{"formula": "Mn₂PtGe", "sg": "P4/mmm, no. 123", "case": "-2.4% uniaxial strain along [100]", "xc": "PBEsol", "density of states within about 0.2 eV of the Fermi level [states/eV per atom]": 0.736, "mean Fermi velocity [10⁵ m/s]": 2.723, "spin polarisation near the Fermi level [%]": -8.09, "largest spin moment on one atom [μB]": 2.570, "energy relative to the unstrained cell [meV/atom]": 3.321, "uniaxial stress, positive in tension [GPa]": -3.423}
{"formula": "YScCSe", "sg": "P6₃mc, no. 186", "xc": "LDA", "density of states within about 0.2 eV of the Fermi level [states/eV per atom]": 0.097}
{"formula": "MgHfCuZn", "sg": "F4̄3m, no. 216", "case": "(110) facet, 6.7 Å film", "xc": "HSE06", "density of states within about 0.2 eV of the Fermi level [states/eV per atom]": 0.551}
{"formula": "HfAuZn₄", "sg": "P6/mmm, no. 191", "case": "(112̄0) facet, 8.6 Å film", "xc": "HISS", "density of states within about 0.2 eV of the Fermi level [states/eV per atom]": 0.346}
{"formula": "IrNi₂Sb₆", "sg": "P3̄1m, no. 162", "case": "(112̄0) facet, 13.3 Å film", "xc": "r2SCAN+rVV10", "density of states within about 0.2 eV of the Fermi level [states/eV per atom]": 0.419}
{"formula": "W₃Ta", "sg": "P4/mmm, no. 123", "case": "on the lattice of W3Mo", "xc": "LDA", "density of states within about 0.2 eV of the Fermi level [states/eV per atom]": 0.363, "mean Fermi velocity [10⁵ m/s]": 8.313}
{"formula": "Ag2AuIn", "sg": "P4/mmm", "xc": "SCAN+rVV10", "density of states within about 0.2 eV of the Fermi level [states/eV per atom]": 0.270, "mean Fermi velocity [10⁵ m/s]": 12.40}
{"formula": "YPt2B2", "sg": "Fddd", "xc": "HISS+SOC", "density of states within about 0.2 eV of the Fermi level [states/eV per atom]": 0.308}
{"formula": "NbAu", "sg": "Pmma, no. 51", "xc": "LDA", "density of states within about 0.2 eV of the Fermi level [states/eV per atom]": 0.731}
{"formula": "PtTe", "sg": "P6₃/mmc, no. 194", "xc": "vdW-DF3-opt1", "density of states within about 0.2 eV of the Fermi level [states/eV per atom]": 0.566, "mean Fermi velocity [10⁵ m/s]": 6.571}
{"formula": "V₄WC₄N", "sg": "R3̄m, no. 166", "xc": "r²SCAN", "density of states within about 0.2 eV of the Fermi level [states/eV per atom]": 0.501}
{"formula": "SbPS", "sg": "P4/nmm, no. 129", "case": "on the lattice of SbPSe", "xc": "r2SCAN+D3(BJ)", "density of states within about 0.2 eV of the Fermi level [states/eV per atom]": 0.336}
{"formula": "W2SiGe", "sg": "P2/m", "case": "on the lattice of Ti2SiGe", "xc": "r²SCAN", "density of states within about 0.2 eV of the Fermi level [states/eV per atom]": 0.789, "mean Fermi velocity [10⁵ m/s]": 4.640}
{"formula": "Ti5CN4", "sg": "I4/mmm", "case": "(110) surface, 6.3 Å film", "xc": "TM", "density of states within about 0.2 eV of the Fermi level [states/eV per atom]": 0.353}
{"formula": "Sc₂PSe", "sg": "P4/mmm, no. 123", "case": "on the lattice of Sc2AsSe", "xc": "HSE06", "density of states within about 0.2 eV of the Fermi level [states/eV per atom]": 0.311, "mean Fermi velocity [10⁵ m/s]": 7.613}
{"formula": "Hf₂SnC", "sg": "R3m, no. 160", "xc": "r2SCAN-L", "density of states within about 0.2 eV of the Fermi level [states/eV per atom]": 0.345, "mean Fermi velocity [10⁵ m/s]": 6.449}
{"formula": "CoPtNiAl", "sg": "R3m, no. 160", "case": "(112̄0) facet, 5.4 Å film", "xc": "r²SCAN", "density of states within about 0.2 eV of the Fermi level [states/eV per atom]": 0.648, "spin polarisation near the Fermi level [%]": -55.78, "largest spin moment on one atom [μB]": 1.843}
{"formula": "HfMoPtS6", "sg": "P3m1", "xc": "r2SCAN+rVV10+SOC", "density of states within about 0.2 eV of the Fermi level [states/eV per atom]": 0.166}
{"formula": "TiNi₂Cu", "sg": "Pmmn, no. 59", "case": "(001) facet, 13.1 Å film", "xc": "LDA", "density of states within about 0.2 eV of the Fermi level [states/eV per atom]": 0.631}
{"formula": "AgCu₈", "sg": "P3̄1m, no. 162", "case": "-0.5% uniaxial strain along [1-100]", "xc": "r²SCAN", "remark": "doubtful: the k-mesh, or the interpolation on it, may be too coarse", "density of states within about 0.2 eV of the Fermi level [states/eV per atom]": 0.249}
{"formula": "ZrVS₃Se", "sg": "Pm, no. 6", "case": "-1.5% uniaxial strain along [010]", "xc": "vdW-DF", "density of states within about 0.2 eV of the Fermi level [states/eV per atom]": 0.480, "spin polarisation near the Fermi level [%]": 86.63, "largest spin moment on one atom [μB]": 1.153}
{"formula": "In₃BiTe₂", "sg": "I4/mmm, no. 139", "xc": "LAK", "density of states within about 0.2 eV of the Fermi level [states/eV per atom]": 0.395}
{"formula": "Sn₂PtTe₆", "sg": "P3̄m1, no. 164", "xc": "r2SCAN+rVV10", "density of states within about 0.2 eV of the Fermi level [states/eV per atom]": 0.332}
{"formula": "SrCuSe₂", "sg": "P4/mmm, no. 123", "xc": "TPSS", "density of states within about 0.2 eV of the Fermi level [states/eV per atom]": 0.294, "mean Fermi velocity [10⁵ m/s]": 7.251}